Calculated properties

At the r2SCAN+U level, Cu1 Ho2 O5 Sr1 [Pnma] shows a maximum atomic-sphere spin moment excluding 4f moments of 0.66 μB and an E(best non-AM order) − E(best AM order) of -1.7 meV per magnetic atom.